Simulation summary

Within DFT (r2SCAN), ScAlF6 (Fm-3m, no. 225) is found to have a unit cell volume (32 atoms) of 443.5 Å³.

Within optB88-vdW, Cs2NaFeF6 (Fm-3m, no. 225) is found to have a conventional cell volume of 663.2 Å³ and a number of formula units Z of 4.

Within DFT (PBE), P3-type NaCoO2 is found to have a volume of the unit cell (hexagonal axes) of 118.7 Å³, a number of atoms in the cell of 12 and a volume per atom of 9.891 Å³.

Within HSE03, Mn2B (I4/mcm, no. 140) is found to have a cell volume V of 100.4 Å³, a number of formula units Z of 4 and a volume per atom of 8.366 Å³.

Within DFT (PBEsol), Hf2TaCN2 (I4mm, no. 107) is found to have a cell volume V (12 atoms) of 135.9 Å³.

YNi4PSe4 (C2/m, no. 12) was studied in r2SCAN+rVV10, where its cell volume V (20 atoms) equals 392.0 Å³.

Within DFT (r2SCAN), IrPd12Pt3Sb16 (P-3m1, no. 164) is found to have a unit cell volume of 659.8 Å³, a number of formula units Z of 1 and a volume per atom of 20.62 Å³.

Within DFT (r2SCAN), perovskite ErCrO3 is found to have a unit-cell volume (Z = 4) of 213.8 Å³.

Within DFT (r2SCAN), Nb2SC MAX phase (P63/mmc) is found to have a cell volume of 110.4 Å³ and a number of atoms in the cell of 8.

Hf2NbMoC4 (R3m, no. 160) was studied in optB88-vdW, where its volume of the unit cell (hexagonal axes) equals 277.6 Å³ and its number of formula units Z equals 3.

Within r2SCAN+rVV10, RbCu2AuTe2 (C2/m, no. 12) is found to have a conventional cell volume (24 atoms) of 607.0 Å³.

Cr2Nb2C3 (I4/mmm) was studied in DFT (PBEsol), where its conventional cell volume equals 150.5 Å³, its number of atoms in the cell equals 14 and its volume per atom equals 10.75 Å³.

Cs5Ni2B3O10 (P2, no. 3) was studied in r2SCAN+U, where its unit-cell volume equals 447.2 Å³ and its number of atoms in the cell equals 20.

Within DFT (PBE), ordered Hg0.5Zn0.5Te (P-4m2, no. 115) is found to have a unit cell volume (4 atoms) of 131.3 Å³ and a volume per atom of 32.82 Å³.

InAlSb2 (R3m) was studied in DFT (PBEsol), where its unit cell volume (hexagonal axes) equals 382.5 Å³, its number of atoms in the cell equals 12 and its volume per atom equals 31.87 Å³.

Within PET-OMAD-S (machine-learned potential), InAlN2 (P3m1, no. 156) is found to have a unit cell volume of 155.0 Å³, a number of formula units Z of 3 and a volume per atom of 12.92 Å³.